r2SCAN+D3(BJ) run on rhombohedral indium gallium zinc oxide (InGaZnO4) [R3m] finished: volume of the conventional unit cell (hexagonal axes) = 242.6 Å³, number of formula units Z = 3, volume per atom = 11.55 Å³
DFT (r2SCAN) run on BaRu2Ge2 [I4/mmm] finished: volume of the conventional unit cell (Z = 2) = 213.0 Å³, volume per atom = 21.30 Å³